Simulation summary

Crystal; Space group; Method; Unit cell volume (Z = 1) [Å³]
GdFe5; P6/mmm; SevenNet-l3i5 (machine-learned potential); 87.30